With MACE-MPA-0 (machine-learned potential), we obtain for trigonal SnLi2STe2 [P3m1] a volume per atom of 24.2 Å^3/atom.

With r2SCAN meta-GGA, we obtain for rhombohedral Fe6Ta7 [R-3m] a magnetic moment of 0.00 μB per atom.

With r2SCAN + SOC, we obtain for holes in monoclinic ZnBa2SbN [P2_1/m] (remark: The undoped crystal's own electrons and holes change the coefficient by 10 μV/K or more up to 10¹⁸ per cm³ at 600 K and up to 10¹⁹ at 900 K, and the second set's often at heavier doping and lower temperature too. Those values hang on the gap, and on giving electrons and holes the same relaxation time. r2SCAN usually makes a gap too narrow. HSE06 gives these bands a gap of 0.96 eV) a Seebeck coefficient (1e+18 cm⁻³ doping, 900 K) of 236 μV K⁻¹, a Seebeck coefficient (1e+19 cm⁻³ doping, 900 K) of 346 μV K⁻¹, a Seebeck coefficient (1e+20 cm⁻³ doping, 900 K) of 200 μV K⁻¹ and a Seebeck coefficient (1e+21 cm⁻³ doping, 900 K) of 44 μV K⁻¹.

Calculations on rhombohedral Cu3Se2 [R3m] with r2SCAN meta-GGA yield a Cu 3d contribution to N(E_F) in states per eV per Cu atom of 0.40 and a Se 4p contribution to N(E_F) in states per eV per Se atom of 0.70.